Computed values

Crystal; Symmetry; Case; Functional; Result
Yb3P6O6N8; P-3; at 600 K; DFT (r2SCAN); "lattice thermal conductivity (a) 1.6 W/(m K); lattice thermal conductivity (b) 1.6 W/(m K); lattice thermal conductivity (c) 0.60 W/(m K)"
monoclinic K3Hg2PtO6; C2/m; -; DFT (r2SCAN); site moments (Pt) 0.27 μB
Sm2Ta2O7Cl2; C2/m; -; DFT (r2SCAN); "electron Frohlich coupling 4.35; electron polaron binding 318 meV; mean longitudinal polar phonon 69 meV"
trigonal Y10B14O3; P-3m1; -; DFT (r2SCAN); "shear modulus 140 GPa; Young's modulus 326 GPa"